Computed values

| Compound | Symmetry | Theory | Result |
|---|---|---|---|
| Nd4Mg3Co2 | P2/m, monoclinic | DFT-r2SCAN | G-modulus 19.7 GPa; Young's modulus of elasticity 51.0 GPa; Poisson's ratio 0.29; ρ 5.45 g cm⁻³; incompressibility K 40.5 GPa; universal anisotropic index 1.2 |
| ScHf6N9 | C2/m, monoclinic | DFT-r2SCAN | G-modulus 130 GPa; Young's modulus of elasticity 331 GPa |
| CaYAuTe2Se | Cmcm, orthorhombic | r²SCAN+rVV10 | G-modulus 21.5 GPa; Young's modulus of elasticity 56.7 GPa; Poisson's ratio 0.32; ρ 6.80 g cm⁻³; incompressibility K 51.8 GPa; universal anisotropic index 0.29 |
| LaTiSb2 | P4/nmm, tetragonal | r²SCAN+rVV10 | G-modulus 43.8 GPa; Young's modulus of elasticity 110 GPa; Poisson's ratio 0.25; ρ 6.72 g cm⁻³; incompressibility K 73.2 GPa; universal anisotropic index 0.43 |
| MgBe3Se4 | Amm2, orthorhombic | r²SCAN+rVV10 | G-modulus 36 GPa; Young's modulus of elasticity 92 GPa |
| ScHfGe2 | Amm2, orthorhombic | DFT-r2SCAN | G-modulus 64.5 GPa; Young's modulus of elasticity 163 GPa; Poisson's ratio 0.26; ρ 8.26 g cm⁻³; incompressibility K 116 GPa; universal anisotropic index 2.1 |
| CaPd2GeSi | P4/nmm, tetragonal | DFT-r2SCAN | G-modulus 32.8 GPa; Young's modulus of elasticity 89.5 GPa; Poisson's ratio 0.36; ρ 6.49 g cm⁻³; incompressibility K 108 GPa; universal anisotropic index 0.44 |
| antifluorite K2O | Fm-3m | r²SCAN+rVV10 | G-modulus 16 GPa; Young's modulus of elasticity 40 GPa |